First-principles data

Formula; Symmetry; Functional; Result
inverse perovskite La3InO; -; MACE-MPA-0 (machine-learned potential); "cell volume V 129.9 Å³; number of formula units Z 1"
Cd3 Mg2 S5; R-3m, rhombohedral; PBEsol; "cell volume V (hexagonal axes) 565.5 Å³; number of atoms in the cell 30"
lithium aluminum telluride (LiAlTe2); P-4m2, tetragonal; r2SCAN+rVV10; "cell volume V (4 atoms) 117.2 Å³; volume per atom 29.29 Å³"
Al3 Hf1 Ti2 Zr1; Amm2, orthorhombic; MACE-MPA-0 (machine-learned potential); "cell volume V (14 atoms) 252.1 Å³; volume per atom 18.01 Å³"
RbLiO; F-43m; r2SCAN; cell volume V (Z = 4) 226.3 Å³
Cs3 Na1 O8 W2; P-3m1, trigonal; HSE06; "cell volume V 298.1 Å³; number of formula units Z 1"
Pt3 Se5 Te3 V1; P3m1, trigonal; rVV10; "cell volume V (12 atoms) 283.5 Å³; volume per atom 23.62 Å³"
Al1 Ca1 Pd1 Si2; I-4m2, tetragonal; mBEEF; cell volume V (10 atoms) 174.9 Å³
PbUV2O9; P21/c; r2SCAN; "cell volume V (Z = 4) 789.9 Å³; volume per atom 15.19 Å³"
Cd5STeSe3; P1; PBEsol; "cell volume V 284.8 Å³; number of formula units Z 1"
palladium(II) selenide (PdSe); R-3m, rhombohedral; r2SCAN+rVV10; cell volume V (hexagonal axes, Z = 6) 244.4 Å³
C2 Ga1 In1 Sc4; R-3m, rhombohedral; PET-MAD-S 1.6 (machine-learned potential); "cell volume V (hexagonal axes) 426.4 Å³; number of atoms in the cell 24"
B1 rubidium hydride; -; PBEsol; cell volume V (8 atoms) 206.1 Å³
Cl6 Cs2 Cu1 Ga1; P-3m1, trigonal; PET-OMAD-S (machine-learned potential); cell volume V (10 atoms) 264.8 Å³
beta-pyrochlore CsOs2O6; -; BLYP; cell volume V (Z = 8) 1110 Å³
Al3 As2 Ga1 N2; Amm2, orthorhombic; HSE06; "cell volume V (16 atoms) 253.0 Å³; volume per atom 15.81 Å³"
InPN2O; Cm; revPBE; cell volume V (20 atoms) 280.8 Å³
CuAu-ordered Ga2AsP; -; GFN1-xTB (tight binding); "cell volume V 92.69 Å³; number of atoms in the cell 4; volume per atom 23.17 Å³"
Pt1 Ta1; P4/mmm, tetragonal; PBEsol; "cell volume V (2 atoms) 31.75 Å³; volume per atom 15.87 Å³"
Au1 Na5 O2 Se1; P4/mmm, tetragonal; r2SCAN; "cell volume V 179.3 Å³; number of atoms in the cell 9; volume per atom 19.92 Å³"
CsCuCl2; Cmcm; PBEsol; cell volume V (Z = 4) 411.4 Å³
B6 Mo1 V2; R-3m, rhombohedral; PBE; "cell volume V (hexagonal axes) 220.7 Å³; number of formula units Z 3; volume per atom 8.174 Å³"
C3 Nb2 Ta1; P-6m2, hexagonal; SevenNet-l3i5 (machine-learned potential); "cell volume V 140.8 Å³; number of formula units Z 2"
U2Mn3Si; P63/mmc; r2SCAN; "cell volume V 187.9 Å³; number of atoms in the cell 12"
Bi1 Hg1 Sb1; C2/m, monoclinic; r2SCAN+rVV10; "cell volume V 363.1 Å³; number of formula units Z 4"
Hg3 Te4 Zn1; I-42m, tetragonal; r2SCAN; "cell volume V 537.3 Å³; number of atoms in the cell 16"
N15 Nb5 O5 Ta2 Zr5; Cm, monoclinic; r2SCAN; cell volume V (64 atoms) 857.6 Å³
AuAgPdSn; P3m1; PET-OMat-S (machine-learned potential); "cell volume V 85.97 Å³; number of atoms in the cell 4"
Ca2 Cd1 Sb2; Pnma, orthorhombic; SevenNet-0 (machine-learned potential); "cell volume V 599.0 Å³; number of atoms in the cell 20"
double perovskite Sr2ErMoO6; -; r2SCAN; cell volume V (Z = 2) 274.0 Å³
B1 N2 Na1 Zn1; I-4m2, tetragonal; PBEsol; "cell volume V 140.8 Å³; number of formula units Z 2"
Ag2 Cu5; R-3m, rhombohedral; EAM (force field); cell volume V (hexagonal axes, Z = 3) 284.3 Å³